HSE predicts that HfTiGe2O8 (C2/m, No. 12) (same cell size and shape as HfSnGe2O8) has a calculated energy band gap of 2.9 eV.
r2SCAN+rVV10 predicts that CsNdZnTe3 (Cmcm) (remark: 4f levels left out) has a calculated energy band gap of 1.6 eV.
HSEsol+SOC gives the (100) surface of Sc5Bi (Cmmm) (4.5 Å film) a calculated energy band gap of 0.0 eV.
r2SCAN+rVV10 predicts that CuInSi2As4 (I-4) has a calculated energy band gap of 0.9 eV.